## titanium pyroarsenate in C2/c
r2SCAN results
cell volume: 505.2 Å³
number of formula units Z: 4

## cobalt vanadium silicide Co2VSi in F-43m
r2SCAN results
cell volume (16 atoms): 183.8 Å³

## aluminum selenide in R-3c
r2SCAN results
cell volume (hexagonal axes): 616.2 Å³
number of atoms in the cell: 30
volume per atom: 20.54 Å³

## K2LiScI2Br4 in I4/m
r2SCAN results
cell volume (20 atoms): 643.3 Å³
volume per atom: 32.16 Å³

## Cs2NaAsBrCl5 in I4mm
PBEsol results
cell volume: 582.9 Å³
number of formula units Z: 2

## BaSc4Ru4 in I4/mmm
r2SCAN results
cell volume (18 atoms): 359.3 Å³
volume per atom: 19.96 Å³

## sillenite-type Bi12AlO20
r2SCAN results
cell volume (Z = 2): 1032 Å³

## full-Heusler Fe2NbAl in Fm-3m
r2SCAN results
cell volume (16 atoms): 202.9 Å³

## strontium zirconium tin oxide Sr2ZrSnO6 in P4/m
PBEsol results
cell volume (Z = 1): 135.5 Å³

## Ta-Co-Cu compound TaCo2Cu in P4/mmm
r2SCAN results
cell volume: 48.18 Å³
number of atoms in the cell: 4

## palladium germanide Pd5Ge in C2/m
BEEF-vdW results
cell volume: 188.4 Å³
number of atoms in the cell: 12
volume per atom: 15.70 Å³

## C10H11NTe in P-1
r2SCAN+D4+SOC results
cell volume (Z = 2): 485.0 Å³

## SnGeSi7C3 in Cm
PBEsol results
cell volume (Z = 2): 370.8 Å³
volume per atom: 15.45 Å³

## Ge2SeTe in P2_1/m
rev-vdW-DF2 results
cell volume: 204.7 Å³
number of atoms in the cell: 8

## barium calcium tungsten oxide BaCaW2O8 in I-4
PET-OMat-S (machine-learned potential) results
cell volume (24 atoms): 376.2 Å³

## lithium samarium silicide LiSmSi in P4/nmm
vdW-DF-cx results
cell volume: 123.0 Å³
number of atoms in the cell: 6
volume per atom: 20.50 Å³